Computed values

PBEsol+DMFT gives Rh2 Sn2 Sr1 in Fmmm a coefficient of the T-linear term in the electronic heat capacity of 4.575 mJ/(mol K²).
r2SCAN predicts that In1 Ni1 Sr1 in C2/m has an energy above the convex hull of 44 meV/atom, a cohesive energy E_c of 3.28 eV per atom, a Fermi-level density of states of 0.53 per eV per atom, a γ_bare of 3.72 mJ/(mol K²) and a mass density of 5.80 g/cc.
r2SCAN gives Cu₂NiSnS₄ (copper nickel tin sulfide) in P1 an energy above the convex hull of 18 meV/atom, a cohesive energy E_c of 3.88 eV per atom, a Fermi-level density of states of 0.10 per eV per atom, a γ_bare of 1.92 mJ/(mol K²), a mass density of 4.68 g/cc and a formation energy E_f calculated with spin–orbit coupling (SOC) of -0.434 eV per atom.
r2SCAN+U predicts that layered LiCrO2 in R-3m has a constant-volume heat capacity at 50 K of 3.2 J/(mol K), a constant-volume heat capacity at 100 K of 18.0 J/(mol K), a constant-volume heat capacity at 200 K of 53.2 J/(mol K), a constant-volume heat capacity at 298 K of 72.8 J/(mol K), a constant-volume heat capacity at 600 K of 91.6 J/(mol K) and a constant-volume heat capacity at 1000 K of 96.8 J/(mol K).
r2SCAN predicts that orthorhombic Pt₃Si has a constant-volume heat capacity at 50 K of 41.2 J/(mol K), a constant-volume heat capacity at 100 K of 68.0 J/(mol K), a constant-volume heat capacity at 200 K of 87.2 J/(mol K), a constant-volume heat capacity at 298 K of 93.6 J/(mol K), a constant-volume heat capacity at 600 K of 98.0 J/(mol K) and a constant-volume heat capacity at 1000 K of 99.2 J/(mol K).
PBEsol+DMFT predicts that Al1 Co2 Si2 in P3̄m1 (shear strain of +3.38% between the [11̄00] and [112̄0] directions) has a coefficient of the T-linear term in the electronic heat capacity of 3.860 mJ/(mol K²).
PBEsol+DMFT predicts that B2 Co9 Ge4 in I4̄2m has a coefficient of the T-linear term in the electronic heat capacity of 57.73 mJ/(mol K²).
r2SCAN+rVV10 gives PdBr₂ (palladium bromide) in C2/c a constant-volume heat capacity at 50 K of 32.4 J/(mol K), a constant-volume heat capacity at 100 K of 54.0 J/(mol K), a constant-volume heat capacity at 200 K of 67.8 J/(mol K), a constant-volume heat capacity at 298 K of 71.4 J/(mol K), a constant-volume heat capacity at 600 K of 74.1 J/(mol K) and a constant-volume heat capacity at 1000 K of 74.4 J/(mol K).
r2SCAN gives In1 Pd15 Sc4 in P4/mmm an energy above the convex hull of 3 meV/atom, a cohesive energy E_c of 4.79 eV per atom, a Fermi-level density of states of 0.62 per eV per atom, a γ_bare of 29.2 mJ/(mol K²) and a mass density of 9.97 g/cc.
r2SCAN+rVV10 predicts that Se3 Te1 Ti2 in C2/m has an energy above the convex hull of 5 meV/atom, a cohesive energy E_c of 4.59 eV per atom, a Fermi-level density of states of 0.26 per eV per atom, a γ_bare of 3.72 mJ/(mol K²), a mass density of 5.40 g/cc and a formation energy E_f calculated with spin–orbit coupling (SOC) of -1.185 eV per atom.
r2SCAN predicts that Sn (tin) in I4₁/amd has an energy above the convex hull of 227 meV/atom, a cohesive energy E_c of 3.03 eV per atom, a Fermi-level density of states of 0.57 per eV per atom, a γ_bare of 1.34 mJ/(mol K²), a mass density of 6.95 g/cc and a formation energy E_f calculated with spin–orbit coupling (SOC) of 0.230 eV per atom. In experiments on Sn (grey, Fd-3m), the formation enthalpy is -2.1 kJ/mol, or -0.0218 eV/atom (relative to white Sn). In experiments on Sn (phase not stated), the cohesive energy is 301 kJ/mol (atomization enthalpy at 0 K) and the density is 7.3 g/cm³ (293 K, higher of two allotrope values). In experiments on Sn (β (white), I41/amd), the Sommerfeld coefficient is 1.78 mJ/(mol K²).
r2SCAN predicts that Li5 Rh6 U1 in Cmmm has an energy above the convex hull of 14 meV/atom, a cohesive energy E_c of 4.17 eV per atom, a Fermi-level density of states of 0.47 per eV per atom, a γ_bare of 13.3 mJ/(mol K²), a mass density of 9.24 g/cc and a formation energy E_f calculated with spin–orbit coupling (SOC) of -0.355 eV per atom.
r2SCAN, harmonic, at constant volume gives Mg9 Na7 Sr8 in P3̄m1 a constant-volume heat capacity at 298 K (r2SCAN, harmonic approximation) of 581 J/(mol K).
PET-OMAD-S (machine-learned potential) predicts that In1 Pd1 in Pm3̄m has an average linear CTE at 300 K of 18.29 10⁻⁶/K, a Grüneisen coefficient at a temperature of 300 K of 2.943, a C_p at 300 K of 50.98 J/(mol K) and an absolute entropy at 298.15 K of 86.60 J/(mol K).
PET-MAD, harmonic, on a structure that the potential relaxed and DFT didn't gives ZrNbSi2 in P21/c an upper-to-lower edge frequency ratio of the lowest phonon band gap (machine-learning potential, 1 if no gap) of 1.03, a zero-point energy from a machine-learned potential of 44.4 meV/atom and a MLIP vibrational entropy S_vib at 298 K of 100.0 J/(mol K).
r2SCAN gives Al1 Ga2 N1 P2 in Cm a frequency of the lowest Γ-point optical mode (negative values denote imaginary frequencies) of 122.8 cm-1, an average linear CTE at 300 K of 4.995 10⁻⁶/K, a Grüneisen coefficient at a temperature of 300 K of 0.826, a C_p at 300 K of 121.44 J/(mol K) and an absolute entropy at 298.15 K of 127.86 J/(mol K).